Computed values

According to r2SCAN+D3(BJ), CuInBr4 in C2/m has a unit-cell volume of 320.7 Å³ and a number of formula units Z of 2.
At the r²SCAN level, layered perovskite LiLaNb2O7 in I-4m2 shows a cell volume V of 296.0 Å³ and a number of atoms in the cell of 22.
According to r2SCAN+rVV10, AgNiPS4 in I4/mcm has a unit-cell volume of 548.5 Å³ and a number of atoms in the cell of 28.
At the r²SCAN level, CaTiF6 in Fm-3m shows a conventional cell volume (Z = 4) of 558.4 Å³.
At the GGA-PBE level, SrSn3Sb4 in Pm-3m shows a cell volume V (8 atoms) of 254.8 Å³ and a volume per atom of 31.85 Å³.
At the GGA-PBEsol level, Nb6C2ON3 in Cm shows a unit-cell volume (24 atoms) of 275.5 Å³.
At the r²SCAN level, CaNiSn3 in Cmmm shows a volume of the conventional unit cell (20 atoms) of 479.4 Å³ and a volume per atom of 23.97 Å³.
According to HISS, PtAgZn2 in Fm-3m has a cell volume of 238.4 Å³ and a number of formula units Z of 4.
At the r2SCAN+D4 level, CuCN in R3m shows a unit-cell volume (hexagonal axes, 9 atoms) of 136.3 Å³ and a volume per atom of 15.15 Å³.
At the r²SCAN level, Zr3CoSi3 in C2/m shows a cell volume V of 461.2 Å³ and a number of formula units Z of 4.
At the r²SCAN level, LuBO3 in Pnma shows a unit cell volume of 229.6 Å³, a number of formula units Z of 4 and a volume per atom of 11.48 Å³.
According to r2SCAN+rVV10, LuAg3Br6 in P2/c has a conventional cell volume (40 atoms) of 1104 Å³.
At the GGA-PBEsol level, HfZrCN in Pmn21 shows a cell volume V of 101.1 Å³, a number of atoms in the cell of 8 and a volume per atom of 12.64 Å³.
According to r²SCAN, Mg2RuIn in P63/mmc has a unit cell volume of 154.4 Å³, a number of formula units Z of 2 and a volume per atom of 19.29 Å³.
At the rev-vdW-DF2 level, MoAsBr in P-6m2 shows a cell volume (Z = 2) of 119.8 Å³.
At the MACE-MPA-0 (machine-learned potential) level, LiLuO2 in I41/amd shows a cell volume of 189.1 Å³ and a number of atoms in the cell of 16.